Computed values

- Rb5SiO4(OH) in C2/m, electrons: r2SCAN + SOC thermoelectric power at 300 K and a carrier density of 1e+18 cm⁻³ -396 uV/K, thermoelectric power at 300 K and a carrier density of 1e+19 cm⁻³ -206 uV/K, thermoelectric power at 300 K and a carrier density of 1e+20 cm⁻³ -66 uV/K
- Cs2NaVO4 (cesium sodium vanadium oxide) in No. 11, hole-type charge carriers: HSE06 + SOC (remark: The holes are so heavy that they may hop rather than move in bands, which the calculation assumes) thermoelectric power at 300 K and a carrier density of 1e+18 cm⁻³ 807 uV/K, thermoelectric power at 300 K and a carrier density of 1e+19 cm⁻³ 609 uV/K, thermoelectric power at 300 K and a carrier density of 1e+20 cm⁻³ 411 uV/K, thermoelectric power at 300 K and a carrier density of 1e+21 cm⁻³ 219 uV/K
- BaNiO3-type barium zirconium selenide, hole-type charge carriers: r2SCAN + SOC (remark: The undoped crystal's own electrons and holes change the coefficient by 10 μV/K or more up to 10¹⁹ per cm³ at 300 K, up to 10²⁰ at 600 K and up to 10²⁰ at 900 K, and the second set's often at heavier doping and lower temperature too. Those values hang on the gap, and on giving electrons and holes the same relaxation time. r2SCAN can close a real gap. HSE06 gives these bands a gap of 0.02 eV) thermoelectric power at 300 K and a carrier density of 1e+18 cm⁻³ 34 uV/K, thermoelectric power at 300 K and a carrier density of 1e+19 cm⁻³ 90 uV/K, thermoelectric power at 300 K and a carrier density of 1e+20 cm⁻³ 131 uV/K, thermoelectric power at 300 K and a carrier density of 1e+21 cm⁻³ 59 uV/K
- W2MoS6 in P3m1, electrons: HSE06 + SOC thermoelectric power at 300 K and a carrier density of 1e+18 cm⁻³ -491 uV/K, thermoelectric power at 300 K and a carrier density of 1e+19 cm⁻³ -294 uV/K, thermoelectric power at 300 K and a carrier density of 1e+20 cm⁻³ -109 uV/K, thermoelectric power at 300 K and a carrier density of 1e+21 cm⁻³ -57 uV/K
- CaNiF6 in R-3, electrons: HSE06 + SOC (remark: The electrons are so heavy that they may hop rather than move in bands, which the calculation assumes) thermoelectric power at 300 K and a carrier density of 1e+18 cm⁻³ -816 uV/K, thermoelectric power at 300 K and a carrier density of 1e+19 cm⁻³ -618 uV/K, thermoelectric power at 300 K and a carrier density of 1e+20 cm⁻³ -420 uV/K, thermoelectric power at 300 K and a carrier density of 1e+21 cm⁻³ -225 uV/K
- Ba2Bi2O2S3 in No. 12, negative charge carriers (e⁻): HSE06 + SOC thermoelectric power at 300 K and a carrier density of 1e+18 cm⁻³ -587 uV/K, thermoelectric power at 300 K and a carrier density of 1e+19 cm⁻³ -390 uV/K, thermoelectric power at 300 K and a carrier density of 1e+20 cm⁻³ -200 uV/K, thermoelectric power at 300 K and a carrier density of 1e+21 cm⁻³ -30 uV/K
- germanium(IV) sulfide in No. 137, hole-type charge carriers: HSE06 + SOC thermoelectric power at 300 K and a carrier density of 1e+18 cm⁻³ 697 uV/K, thermoelectric power at 300 K and a carrier density of 1e+19 cm⁻³ 498 uV/K, thermoelectric power at 300 K and a carrier density of 1e+20 cm⁻³ 300 uV/K, thermoelectric power at 300 K and a carrier density of 1e+21 cm⁻³ 110 uV/K
- Ba-Zn-Bi compound BaZnBi2 in No. 139, negative charge carriers (e⁻): HSE06 + SOC thermoelectric power at 300 K and a carrier density of 1e+18 cm⁻³ 38 uV/K, thermoelectric power at 300 K and a carrier density of 1e+19 cm⁻³ 38 uV/K, thermoelectric power at 300 K and a carrier density of 1e+20 cm⁻³ 29 uV/K, thermoelectric power at 300 K and a carrier density of 1e+21 cm⁻³ -51 uV/K
- RbSbS2 in No. 2, hole-type charge carriers: HSE06 + SOC thermoelectric power at 300 K and a carrier density of 1e+18 cm⁻³ 693 uV/K, thermoelectric power at 300 K and a carrier density of 1e+19 cm⁻³ 495 uV/K, thermoelectric power at 300 K and a carrier density of 1e+20 cm⁻³ 299 uV/K, thermoelectric power at 300 K and a carrier density of 1e+21 cm⁻³ 113 uV/K
- Na2GeS3 in No. 14, hole-type charge carriers: HSE06 + SOC thermoelectric power at 300 K and a carrier density of 1e+18 cm⁻³ 508 uV/K, thermoelectric power at 300 K and a carrier density of 1e+19 cm⁻³ 312 uV/K, thermoelectric power at 300 K and a carrier density of 1e+20 cm⁻³ 135 uV/K, thermoelectric power at 300 K and a carrier density of 1e+21 cm⁻³ 41 uV/K
- SiTeS in No. 14, hole-type charge carriers: r2SCAN + SOC thermoelectric power at 300 K and a carrier density of 1e+18 cm⁻³ 685 uV/K, thermoelectric power at 300 K and a carrier density of 1e+19 cm⁻³ 486 uV/K, thermoelectric power at 300 K and a carrier density of 1e+20 cm⁻³ 292 uV/K, thermoelectric power at 300 K and a carrier density of 1e+21 cm⁻³ 120 uV/K
- Li2PdO2 in Immm, holes: HSE06 + SOC thermoelectric power at 300 K and a carrier density of 1e+18 cm⁻³ 709 uV/K, thermoelectric power at 300 K and a carrier density of 1e+19 cm⁻³ 511 uV/K, thermoelectric power at 300 K and a carrier density of 1e+20 cm⁻³ 320 uV/K, thermoelectric power at 300 K and a carrier density of 1e+21 cm⁻³ 152 uV/K
- zinc azide in No. 5, negative charge carriers (e⁻): r2SCAN + SOC thermoelectric power at 300 K and a carrier density of 1e+18 cm⁻³ -621 uV/K, thermoelectric power at 300 K and a carrier density of 1e+19 cm⁻³ -424 uV/K, thermoelectric power at 300 K and a carrier density of 1e+20 cm⁻³ -231 uV/K, thermoelectric power at 300 K and a carrier density of 1e+21 cm⁻³ -58 uV/K
- lead palladium oxide in No. 74, hole-type charge carriers: HSE06 + SOC thermoelectric power at 300 K and a carrier density of 1e+18 cm⁻³ 376 uV/K, thermoelectric power at 300 K and a carrier density of 1e+19 cm⁻³ 187 uV/K, thermoelectric power at 300 K and a carrier density of 1e+20 cm⁻³ 58 uV/K
- Cu2CdIn2Se5 (copper cadmium indium selenide) in No. 8, negative charge carriers (e⁻): HSE06 + SOC thermoelectric power at 300 K and a carrier density of 1e+18 cm⁻³ -174 uV/K, thermoelectric power at 300 K and a carrier density of 1e+19 cm⁻³ -63 uV/K
- MgZnSe2 (magnesium zinc selenide) in No. 156, negative charge carriers (e⁻): HSE06 + SOC thermoelectric power at 300 K and a carrier density of 1e+18 cm⁻³ -264 uV/K, thermoelectric power at 300 K and a carrier density of 1e+19 cm⁻³ -100 uV/K, thermoelectric power at 300 K and a carrier density of 1e+20 cm⁻³ -26 uV/K